Within r2SCAN, Pd2H3 (R-3c, rhombohedral) is found to have a net magnetic moment μ of 0.00 Bohr magnetons per atom. Tl2VTe3O12 (R-3m, rhombohedral) was studied in r2SCAN, where its net magnetic moment μ equals 0.00 Bohr magnetons per atom. Within HSEsol, BaCd2As2 (I4/mmm) is found to have a net magnetic moment μ of 0.00 Bohr magnetons per atom. La3Fe2O10 (C2/m, monoclinic) was studied in r2SCAN, where its net magnetic moment μ equals 0.47 Bohr magnetons per atom. Within r2SCAN, CoGeTe (Pbca, orthorhombic) is found to have a net magnetic moment μ of 0.00 Bohr magnetons per atom. Within r2SCAN+rVV10, C8H8CuN6O4 (P2_1/c, monoclinic) is found to have a net magnetic moment μ of 0.04 Bohr magnetons per atom. RbRa2Fe2F9 (P1, triclinic) was studied in r2SCAN+U, where its net magnetic moment μ equals 0.00 Bohr magnetons per atom. Within r2SCAN, Ni4RhPd4 (I4/mmm, tetragonal) is found to have a net magnetic moment μ of 0.66 Bohr magnetons per atom.